{"compound": "CuZnW2O8", "space_group": "P-1", "method": "r²SCAN+U with independent particles and r²SCAN+U's gap", "spread of the onset of absorption between polarisations [eV]": 0.31, "electronic permittivity by independent particles": 5.95, "absorption coefficient at 589 nm [per μm]": 3.29}
{"compound": "Tl2SeBr4", "space_group": "I4/mmm", "system": "gap: HSE06, wavelength: 589, thickness: 500", "method": "r²SCAN with independent particles and HSE06's gap", "spread of the onset of absorption between polarisations [eV]": 0.73, "absorption coefficient at 589 nm [per μm]": 0.00, "limiting solar efficiency of a film 500 nm thick [%]": 2.4, "electronic permittivity by independent particles": 5.07}
{"compound": "tetragonal K2HgGeTe4", "space_group": "I-42m", "method": "r²SCAN with independent particles and HSE06's gap", "spread of the onset of absorption between polarisations [eV]": 0.44, "electronic permittivity by independent particles": 7.42, "limiting solar efficiency of a film 30 nm thick [%]": 7.9, "absorption coefficient at 589 nm [per μm]": 9.33}